When hexagonal SrPdO₃ (P6₃22, hexagonal) is calculated with r²SCAN, the ε(0) is 11.0. When MgIn2O4 (Imma) is calculated with r²SCAN, the ε(0) is 10.1. When monoclinic B₂S₃ (P2₁/c, monoclinic) is calculated with r2SCAN and r2SCAN+rVV10, the ε(0) is 5.2. When monoclinic CaMoO₃ (P2₁/c, monoclinic) is calculated with r2SCAN+U and HSE06, the ε(0) is 23.1. When trigonal MgTlBiCl₆ (P312, trigonal) is calculated with GGA-PBEsol, the ε(0) is 10.5. When scheelite-type HfSiO4 (I41/a) (+1.2% biaxial strain in the (110) plane) is calculated with GGA-PBEsol, the ε(0) is 15.2. Experiment gives unstrained HfSiO4 (amorphous) a static permittivity of 11. We ran GGA-PBEsol on Ruddlesden-Popper Ba₂SnO₄ (I4/mmm, tetragonal) (uniaxially strained by +2% along [110], zero transverse strain) and found that its ε(0) is 22.1. We ran GGA-PBEsol on tetragonal LiInGeS₄ (I4̄, tetragonal) and found that its ε(0) is 8.4. When triclinic CaAuF₅ (P1̄, triclinic) is calculated with r²SCAN, the ε(0) is 6.4. When triclinic Cr₃Ti₄(PO₄)₆ (P1̄, triclinic) is calculated with r2SCAN+U and HSE06, the ε(0) is 8.7. We ran r²SCAN on tetragonal Ca₁₁(CN₂)₂N₆ (P4₂/mnm, tetragonal) and found that its ε(0) is 15.5. When tetragonal Rb₂NaIrCl₆ (I4/m, tetragonal) is calculated with GGA-PBEsol, the ε(0) is 7.1. We ran r²SCAN on tetragonal MgGa₂SiP₄ (I4̄2m, tetragonal) (constrained to the MgGa₂SiAs₄ lattice) and found that its ε(0) is 12.5. We ran GGA-PBEsol on hexagonal YAuO₂ (P6₃/mmc, hexagonal) and found that its ε(0) is 11.9. When monoclinic CaMnSi₂O₆ (C2/c, monoclinic) is calculated with r2SCAN+U, with HSE06's ε∞, the ε(0) is 8.9. We ran r²SCAN on M-YNbO₄ and found that its ε(0) is 19.6. We ran PBE0 on rhombohedral In₂O₃ and found that its ε(0) is 12.0. When InAsO4 (I41/amd) is calculated with r²SCAN, the ε(0) is 10.5. We ran r2SCAN and r2SCAN+rVV10 on orthorhombic Rb₂PtSe₂ (Immm, orthorhombic) and found that its ε(0) is 8.2. We ran r2SCAN and r2SCAN+rVV10 on rhombohedral ordered Bi₂Te₁.₅S₁.₅ (R3m, rhombohedral) and found that its ε(0) is 65.6. We ran GGA-PBEsol on monoclinic PbCd₃Se₂S₂ (C2, monoclinic) and found that its ε(0) is 11.7. When rhombohedral Sr₃ScIrO₆ (R3̄c, rhombohedral) is calculated with r²SCAN, the ε(0) is 13.4. We ran r²SCAN on orthorhombic AgCu₂PS₄ (Pmn2₁, orthorhombic) and found that its ε(0) is 9.6. When Mg2In2O5 (R3m) is calculated with GGA-PBEsol, the ε(0) is 14.3. We ran r2SCAN and r2SCAN+rVV10 on orthorhombic N₂O₃ (P2₁2₁2₁, orthorhombic) and found that its ε(0) is 5.3. We ran GGA-PBEsol on monoclinic BaAl₂O₄ (C2, monoclinic) (uniaxial strain ∥ [001]: -3.6%) and found that its ε(0) is 11.3. We ran r²SCAN on orthorhombic BeCu₂Br₂Cl₂ (Fmm2, orthorhombic) and found that its ε(0) is 5.7. When orthorhombic KHo₂CuSe₄ (Cmcm, orthorhombic) is calculated with r2SCAN and r2SCAN+rVV10, the ε(0) is 14.7. We ran r2SCAN and r2SCAN+rVV10 on rhombohedral K₃Ag₃As₂ (R3̄m, rhombohedral) and found that its ε(0) is 11.8. We ran r²SCAN on columbite MgNb₂O₆ and found that its ε(0) is 21.7. As measured, it has a static permittivity of 21.4 (ceramic, microwave frequency). When ferroelectric CsH₂PO₄ is calculated with r²SCAN, the ε(0) is 5.8. In experiments on CsH2PO4 (P21/m), the static permittivity is 6.15 (285 K, at 9.5 GHz). We ran r²SCAN on monoclinic ordered Mg₀.₅Zn₀.₂₅Cd₀.₂₅Te (Pm, monoclinic) (-2.4% biaxial strain parallel to (001)) and found that its ε(0) is 8.6.